Calculated properties

Ag3NSeO3 [R3c]
functional: r2SCAN
c-axis κ_lat at room temperature from first-principles Boltzmann transport (r²SCAN): 0.91 W/m-K

MgGeN2 [I-42d], temperature: 300
functional: r2SCAN
c-axis κ_lat at room temperature from first-principles Boltzmann transport (r²SCAN): 70.88 W/m-K

Au3TaTe4 [P-43m], temperature: 300
functional: r2SCAN+rVV10
c-axis κ_lat at room temperature from first-principles Boltzmann transport (r²SCAN): 1.84 W/m-K

orthorhombic ZnGeN2 [Pna21], temperature: 300
functional: r2SCAN
c-axis κ_lat at room temperature from first-principles Boltzmann transport (r²SCAN): 66.72 W/m-K

MgZnS2 [Pna21], temperature: 300
functional: r2SCAN
c-axis κ_lat at room temperature from first-principles Boltzmann transport (r²SCAN): 13.77 W/m-K

Be4AlSbTe4 [R3m], temperature: 300
functional: r2SCAN+rVV10
c-axis κ_lat at room temperature from first-principles Boltzmann transport (r²SCAN): 25.21 W/m-K
κL enhancement of the isotopically pure crystal over natural abundance at room temperature in r2SCAN with van der Waals interactions: 26.4 %

SiB4CP4 [R3m], temperature: 300
functional: r2SCAN
c-axis κ_lat at room temperature from first-principles Boltzmann transport (r²SCAN): 240.48 W/m-K
κL(isotopically pure)/κL(natural) − 1 (r2SCAN, 300 K): 9.6 %